Crystal	Symmetry	Functional	Index of refraction along b at a wavelength of 589 nm	n at 589 nm along the indicatrix axis 7° from the crystallographic c axis	Refractive index at 589 nm nearly parallel to a*
C8H6F8N4O8	P21/c	r²SCAN+rVV10 shifted to the HSE06 gap	1.47	1.59	1.67